First-principles data

## calcium chloride iodide (P3m1)
r2SCAN results
magnetic moment per atom: 0.0 μB per atom